DFT results

[r2SCAN, harmonic] orthorhombic ZnSiAsP (I2_12_12_1): ratio of the lowest phonon gap's upper edge to its lower (1 if there is no gap) by r2SCAN = 1.15, zero-point energy by r2SCAN = 46.6 meV per atom, vibrational entropy at 298 K by r2SCAN = 104.4 J/(mol K)
[DFT (r2SCAN)] tetragonal ScMgPd2 (P4/mmm): energy above hull = 0.0 meV/atom, cohesive energy = 4.32 eV/atom, states at Fermi level = 0.43 per eV per atom, unenhanced Sommerfeld coefficient = 4.04 mJ/(mol K²), density = 6.94 g/cm³